Computed values

MgAg2SiSSe3 [Cm, monoclinic] / r2SCAN / volume of the unit cell (Z = 2) 387.7 Å³
InSb [P4/nmm] / r²SCAN+rVV10 / cell volume 115.6 Å³ / number of formula units Z 2 / volume per atom 28.90 Å³
Hf3Si2 [P4/mbm, tetragonal] / SCAN / cell volume V (Z = 2) 176.1 Å³ / volume per atom 17.61 Å³
TlHTe [P-1, triclinic] / rVV10 (remark: doubtful: it relaxed to a cell whose proportions differ from the given one's by over 8%) / unit cell volume (6 atoms) 179.7 Å³
Ni3Ag2Bi [P-6m2] / HISS / unit-cell volume 100.1 Å³ / number of formula units Z 1
NaCuTiN2 [P-4m2, tetragonal] / PBEsol / conventional cell volume 68.78 Å³ / number of atoms in the cell 5 / volume per atom 13.76 Å³
CeCuSi [P63/mmc, hexagonal] / r2SCAN / volume of the conventional unit cell 122.9 Å³ / number of formula units Z 2
Cr4Al23 [P63/mmc, hexagonal] / PBEsol / unit cell volume 823.0 Å³ / number of formula units Z 2 / volume per atom 15.24 Å³
NiCN2 [R-3m] / r²SCAN+rVV10 / cell volume (hexagonal axes) 116.4 Å³ / number of atoms in the cell 12
Sc2HfN3 [Immm] / r2SCAN / unit cell volume 136.9 Å³ / number of atoms in the cell 12
Pt3Zn [P4/mmm] / PBEsol / volume of the unit cell (Z = 1) 58.04 Å³
C2H6S6 [P21/c, monoclinic] / r²SCAN+D3(BJ) / volume of the unit cell 461.1 Å³ / number of formula units Z 2 / volume per atom 16.47 Å³
Cs3UF6 [C2/m, monoclinic] / r²SCAN+U / conventional cell volume 510.0 Å³ / number of formula units Z 2
BaEu2ZnO5 [Pnma, orthorhombic] / r²SCANh / unit cell volume (Z = 4) 517.3 Å³
BeCdSeTe [Pmm2, orthorhombic] / r2SCAN / cell volume V 101.4 Å³ / number of atoms in the cell 4
NaLaZn2O4 [P21/c, monoclinic] / r2SCAN / volume of the unit cell 408.6 Å³ / number of atoms in the cell 32
Pb5C4Ge [I-4m2, tetragonal] / PET-MAD-S 1.6 (machine-learned potential) / volume of the unit cell 425.5 Å³ / number of formula units Z 2
Ca2Ge [Pnma] / PBEsol / unit-cell volume (12 atoms) 322.6 Å³
Cs2Li2HfSe4 [C222, orthorhombic] / r²SCAN+rVV10 / unit cell volume 558.2 Å³ / number of formula units Z 2
LuYFe3Co [R3m, rhombohedral] / r2SCAN / volume of the conventional unit cell (hexagonal axes) 286.9 Å³ / number of atoms in the cell 18
Bi4Ge5BO17F [P1] / r²SCANh / cell volume V 400.1 Å³ / number of atoms in the cell 28
La2PdNiSb2 [P-6m2, hexagonal] / HSE06 / unit cell volume (Z = 1) 147.1 Å³
CaMg2Ga4 [C2/c, monoclinic] / r2SCAN / volume of the unit cell (Z = 4) 581.6 Å³
TaVC2 [P4/mmm, tetragonal] / PBE / volume of the conventional unit cell (Z = 1) 40.85 Å³
BaSrCa2S8 [P2, monoclinic] / SOGGA / unit cell volume 291.6 Å³ / number of formula units Z 1 / volume per atom 24.30 Å³
Cs2LiInCl6 [Fm-3m, cubic] / LDA / volume of the conventional unit cell (Z = 4) 1001 Å³ / volume per atom 25.02 Å³
orthoferrite YFeO3 / revPBE / volume of the unit cell 233.4 Å³ / number of formula units Z 4 / volume per atom 11.67 Å³
KSbCl4 [P2/c, monoclinic] / vdW-DF3-opt2 / unit cell volume (12 atoms) 350.8 Å³
RuIrGe [P4/nmm, tetragonal] / PBE / conventional cell volume 92.15 Å³ / number of formula units Z 2
SrCr2Se4 [Imma, orthorhombic] / r2SCAN / volume of the conventional unit cell (Z = 4) 671.7 Å³ / volume per atom 23.99 Å³
Mg3Y3RhAgZn [P-6] / PBEsol / unit cell volume (9 atoms) 194.9 Å³ / volume per atom 21.66 Å³
TaWN2 [Imm2, orthorhombic] / PBEsol / volume of the unit cell 82.88 Å³ / number of formula units Z 2 / volume per atom 10.36 Å³